- Zn6Sb (space group P4/mmm, no. 123): r2SCAN meta-GGA resistivity times mean free path along worst axis 9.65 ×10⁻¹⁶ Ω m²
- Ba2Rh2Ge (space group C2/c, no. 15): r2SCAN meta-GGA resistivity times mean free path along worst axis 41.5 ×10⁻¹⁶ Ω m²
- Sr2PtZnN (space group P21/m): r2SCAN meta-GGA resistivity times mean free path along worst axis 71.4 ×10⁻¹⁶ Ω m²
- Ni2RhPd (space group Pmmm): r2SCAN meta-GGA resistivity times mean free path along worst axis 9.20 ×10⁻¹⁶ Ω m², spin polarisation of current 23 %
- LaPt2Si (space group Cmcm, no. 63): r2SCAN meta-GGA resistivity times mean free path along worst axis 14.9 ×10⁻¹⁶ Ω m²
- La2NiRhZn4 (space group Amm2, no. 38): r2SCAN meta-GGA resistivity times mean free path along worst axis 24.9 ×10⁻¹⁶ Ω m²
- CoNb3Te8 (space group P-6m2, no. 187): r²SCAN+rVV10 resistivity times mean free path along worst axis 365 ×10⁻¹⁶ Ω m², spin polarisation of current -1 %
- Ca6Zn5In (space group Cmmm): r2SCAN meta-GGA resistivity times mean free path along worst axis 16.4 ×10⁻¹⁶ Ω m²
- Ir5Zn2SiB2 (space group P4/mbm): r2SCAN meta-GGA resistivity times mean free path along worst axis 37.4 ×10⁻¹⁶ Ω m²
- Sc6CoIr5 (space group Cmmm, no. 65): r2SCAN meta-GGA resistivity times mean free path along worst axis 28.9 ×10⁻¹⁶ Ω m², spin polarisation of current 2 %
- Sr3BiO6 (space group R-3, no. 148): r2SCAN meta-GGA resistivity times mean free path along worst axis 58.2 ×10⁻¹⁶ Ω m², spin polarisation of current -100 %
- LaRu2In2B (space group P4/mmm): r2SCAN meta-GGA resistivity times mean free path along worst axis 32.6 ×10⁻¹⁶ Ω m²
- TlAcMn2O6 (space group Imm2, no. 44): r²SCAN+U resistivity times mean free path along worst axis 30.3 ×10⁻¹⁶ Ω m², spin polarisation of current 71 %
- Ta3Sn (space group P4/mmm, no. 123): r2SCAN meta-GGA resistivity times mean free path along worst axis 13.5 ×10⁻¹⁶ Ω m²
- Rb2Ag2VTe4 (space group C222, no. 21): r²SCAN+rVV10 resistivity times mean free path along worst axis 317 ×10⁻¹⁶ Ω m², spin polarisation of current 100 %
- BaSrPt8B2 (space group P6/mmm, no. 191): r2SCAN meta-GGA resistivity times mean free path along worst axis 23.8 ×10⁻¹⁶ Ω m²
- Mg3Bi (space group P63/mmc): r2SCAN meta-GGA resistivity times mean free path along worst axis 16.1 ×10⁻¹⁶ Ω m²
- ZrNi4Zn8 (space group I4/mmm, no. 139): r2SCAN meta-GGA resistivity times mean free path along worst axis 15.8 ×10⁻¹⁶ Ω m²
- NbNi6Ge (space group P-6m2): r2SCAN meta-GGA resistivity times mean free path along worst axis 39.0 ×10⁻¹⁶ Ω m²
- Pd2CuAg2 (space group C2/c, no. 15): r2SCAN meta-GGA resistivity times mean free path along worst axis 13.1 ×10⁻¹⁶ Ω m²
- ScMgPt2Ga4 (space group Amm2, no. 38): r2SCAN meta-GGA resistivity times mean free path along worst axis 18.4 ×10⁻¹⁶ Ω m²
- Ag6AuBi (space group P4/mmm, no. 123): r2SCAN meta-GGA resistivity times mean free path along worst axis 13.4 ×10⁻¹⁶ Ω m²
- SrLa3Al8 (space group P3m1, no. 156): r2SCAN meta-GGA resistivity times mean free path along worst axis 22.1 ×10⁻¹⁶ Ω m²
- CaFeRhGe2 (space group I-4m2, no. 119): r2SCAN meta-GGA resistivity times mean free path along worst axis 47.9 ×10⁻¹⁶ Ω m²